Compound	Space group	Functional	Result
Na2C2PN	Pmm2, no. 25	HSE06	unit cell volume 122.1 Å³; number of atoms in the cell 6
ordered Ta1.5Nb0.5O5	Cm, no. 8	PBEsol	unit cell volume (28 atoms) 386.1 Å³